Compound, Space group, Method, Result
Mn2VCl6, "C2/m, monoclinic", r2SCAN+U+rVV10, volume of the unit cell 403.7 Å³; number of formula units Z 2; volume per atom 22.43 Å³
BaLu2O4, "Pnma, orthorhombic", r2SCAN meta-GGA, volume of the unit cell (Z = 4) 415.2 Å³; volume per atom 14.83 Å³
Nb2Ru6B, Fm-3m, DFT (PBEsol), volume of the unit cell 486.0 Å³; number of atoms in the cell 36
HfZrTiN3, "C2, monoclinic", SevenNet-0 (machine-learned potential), volume of the unit cell 135.6 Å³; number of atoms in the cell 12
WTiC2, "P-6m2, hexagonal", PET-OMat-S (machine-learned potential), volume of the unit cell 48.26 Å³; number of atoms in the cell 4
InN, "P6_3/mmc, hexagonal", PET-OMat-S (machine-learned potential), volume of the unit cell 108.1 Å³; number of atoms in the cell 8
Au, -, DFT (PBEsol), volume of the unit cell (4 atoms) 67.91 Å³
Pd3Te2, "R32, rhombohedral", optB88-vdW, volume of the unit cell (hexagonal axes) 328.8 Å³; number of formula units Z 3